When SrPbGeO<sub>5</sub> (No. 15) is calculated with r²SCAN, the unit cell volume is 460.2 Å³ and the number of atoms in the cell is 32.
When ZrTiSi2O8 (P-4m2) is calculated with LAK, the unit cell volume is 264.3 Å³ and the number of atoms in the cell is 12.